With HSE06+SOC, we obtain for AgBaInSe₃ (P2₁/m) a Seebeck coefficient α at 900 K without doping of -495 μV K⁻¹. With r²SCAN+SOC, we obtain for ordered GeTe₀.₈Se₀.₂ (C2/m) (remark: The undoped crystal's own electrons and holes change the coefficient by 10 μV/K or more up to 10¹⁸ per cm³ at 300 K, up to 10¹⁹ at 600 K and up to 10²⁰ at 900 K, and the second set's often at heavier doping and lower temperature too. Those values hang on the gap, and on giving electrons and holes the same relaxation time. r2SCAN usually makes a gap too narrow. HSE06 gives these bands a gap of 0.28 eV) an undoped Seebeck coefficient along the best-conducting direction at 300 K of 125 μV K⁻¹, an undoped Seebeck coefficient along the best-conducting direction at 600 K of 105 μV K⁻¹, an undoped Seebeck coefficient along the best-conducting direction at 900 K of 74 μV K⁻¹, an intrinsic S at T = 300 K along the principal axis with the second-largest σ of 91 μV K⁻¹, an intrinsic S at T = 600 K along the principal axis with the second-largest σ of 49 μV K⁻¹ and an intrinsic S at T = 900 K along the principal axis with the second-largest σ of 53 μV K⁻¹. With r²SCAN+SOC, we obtain for marcasite-type iron diphosphide (Pnnm) (remark: The undoped crystal's own electrons and holes change the coefficient by 10 μV/K or more up to 10¹⁹ per cm³ at 600 K and up to 10²⁰ at 900 K, and the second set's often at heavier doping and lower temperature too. Those values, of which some even have their sign reversed, hang on the gap, and on giving electrons and holes the same relaxation time. r2SCAN usually makes a gap too narrow. HSE06 gives these bands a gap of 1.54 eV) an intrinsic Seebeck coefficient along the a axis at 600 K of -326 μV K⁻¹, an intrinsic Seebeck coefficient along the a axis at 900 K of -291 μV K⁻¹, a b-axis Seebeck coefficient αb (undoped, T = 600 K) of 113 μV K⁻¹, a b-axis Seebeck coefficient αb (undoped, T = 900 K) of 115 μV K⁻¹, a c-axis Seebeck coefficient αc (undoped, T = 600 K) of -329 μV K⁻¹ and a c-axis Seebeck coefficient αc (undoped, T = 900 K) of -257 μV K⁻¹. With r²SCAN+SOC, we obtain for Bi₂MgTe₄ (R3̄m) (remark: The undoped crystal's own electrons and holes change the coefficient by 10 μV/K or more up to 10¹⁹ per cm³ at 600 K and up to 10²⁰ at 900 K, and the second set's often at heavier doping and lower temperature too. Those values, of which some even have their sign reversed, hang on the gap, and on giving electrons and holes the same relaxation time. r2SCAN usually makes a gap too narrow. HSE06 gives these bands a gap of 0.32 eV) a Seebeck coefficient α at 300 K without doping of -182 μV K⁻¹, a Seebeck coefficient α at 600 K without doping of -92 μV K⁻¹ and a Seebeck coefficient α at 900 K without doping of -55 μV K⁻¹. Calculations on BCu₂GaSe₄ (I4̄) with r²SCAN+SOC yield an intrinsic Seebeck coefficient along the a axis at 900 K of -506 μV K⁻¹ and a c-axis Seebeck coefficient αc (undoped, T = 900 K) of -466 μV K⁻¹. Calculations on AsLaO₂Ti (Cmcm) with r²SCAN+SOC (remark: The undoped crystal's own electrons and holes change the coefficient by 10 μV/K or more up to 10¹⁹ per cm³ at 300 K, up to 10²⁰ at 600 K and up to 10²⁰ at 900 K, and the second set's often at heavier doping and lower temperature too. Those values, of which some even have their sign reversed, hang on the overlap, and on giving electrons and holes the same relaxation time. r2SCAN can close a real gap. HSE06 gives these bands a gap of 0.04 eV) yield an intrinsic Seebeck coefficient along the a axis at 300 K of -77 μV K⁻¹, an intrinsic Seebeck coefficient along the a axis at 600 K of -86 μV K⁻¹, an intrinsic Seebeck coefficient along the a axis at 900 K of -75 μV K⁻¹, a b-axis Seebeck coefficient αb (undoped, T = 300 K) of 32 μV K⁻¹, a b-axis Seebeck coefficient αb (undoped, T = 600 K) of 20 μV K⁻¹ and a b-axis Seebeck coefficient αb (undoped, T = 900 K) of 21 μV K⁻¹. Calculations on ordered Bi₂Te₀.₅S₂.₅ (C2/m) with r²SCAN+SOC (remark: The undoped crystal's own electrons and holes change the coefficient by 10 μV/K or more up to 10¹⁸ per cm³ at 300 K, up to 10²⁰ at 600 K and up to 10²⁰ at 900 K, and the second set's often at heavier doping and lower temperature too. Those values, of which some even have their sign reversed, hang on the gap, and on giving electrons and holes the same relaxation time. r2SCAN usually makes a gap too narrow. HSE06 gives these bands a gap of 0.33 eV) yield an undoped Seebeck coefficient along the best-conducting direction at 300 K of -368 μV K⁻¹, an undoped Seebeck coefficient along the best-conducting direction at 600 K of -220 μV K⁻¹, an undoped Seebeck coefficient along the best-conducting direction at 900 K of -167 μV K⁻¹, an intrinsic S at T = 600 K along the principal axis with the second-largest σ of -220 μV K⁻¹ and an intrinsic S at T = 900 K along the principal axis with the second-largest σ of -188 μV K⁻¹. Calculations on Ag2CdGeTeSe3 (Cm) with HSE06+SOC yield an undoped Seebeck coefficient along the best-conducting direction at 600 K of -162 μV K⁻¹, an undoped Seebeck coefficient along the best-conducting direction at 900 K of -100 μV K⁻¹, an intrinsic S at T = 600 K along the principal axis with the second-largest σ of -442 μV K⁻¹, an intrinsic S at T = 900 K along the principal axis with the second-largest σ of -313 μV K⁻¹, an undoped Seebeck coefficient along the third-best conducting direction at 600 K of -577 μV K⁻¹ and an undoped Seebeck coefficient along the third-best conducting direction at 900 K of -396 μV K⁻¹. Calculations on Nb5Ga13 (Cmmm) with HSE06+SOC yield a Seebeck coefficient α at 300 K without doping of 9 μV K⁻¹, a Seebeck coefficient α at 600 K without doping of 18 μV K⁻¹ and a Seebeck coefficient α at 900 K without doping of 27 μV K⁻¹. Calculations on Sc2Mo3Si4 (Pnma) with r²SCAN+SOC (remark: The undoped crystal's own electrons and holes change the coefficient by 10 μV/K or more up to 10²¹ per cm³ at 300 K, up to 10²¹ at 600 K and up to 10²¹ at 900 K, and the second set's often at heavier doping and lower temperature too. Those values, of which some even have their sign reversed, hang on the overlap, and on giving electrons and holes the same relaxation time. HSE06 gives these bands no gap) yield a c-axis Seebeck coefficient αc (undoped, T = 300 K) of 18 μV K⁻¹, a c-axis Seebeck coefficient αc (undoped, T = 600 K) of -29 μV K⁻¹ and a c-axis Seebeck coefficient αc (undoped, T = 900 K) of -61 μV K⁻¹. With r²SCAN+SOC, we obtain for orthorhombic barium indate an intrinsic Seebeck coefficient along the a axis at 900 K of -894 μV K⁻¹, a b-axis Seebeck coefficient αb (undoped, T = 900 K) of -295 μV K⁻¹ and a c-axis Seebeck coefficient αc (undoped, T = 900 K) of -87 μV K⁻¹. Calculations on calcium magnesium silicide (Pnma) with HSE06+SOC yield a Seebeck coefficient α at 900 K without doping of -29 μV K⁻¹.